Simulation summary

CrMnAl$_2$ (P4mm) by PBEsol+DMFT -> electronic heat capacity coefficient γ 4.132 mJ/(mol K²)
NiBiSe (P2$_1$3) by PBEsol+DMFT -> electronic heat capacity coefficient γ 4.590 mJ/(mol K²)
Ca2La2Mg3 (Cmmm) by r2SCAN -> energy above hull 53 meV/atom, cohesive energy 2.50 eV/atom, states at Fermi level 0.66 per eV per atom, unenhanced Sommerfeld coefficient 10.92 mJ/(mol K²), density 2.99 g/cm³
chalcopyrite BeSnP$_2$ by r2SCAN -> lowest optical phonon at the zone centre (negative if imaginary) 106.4 cm⁻¹, mean linear thermal expansion coefficient at 300 K 4.941 10⁻⁶/K, mean Grüneisen parameter at 300 K 0.688, heat capacity at constant pressure at 300 K 81.80 J/(mol K), entropy at 298.15 K 89.80 J/(mol K)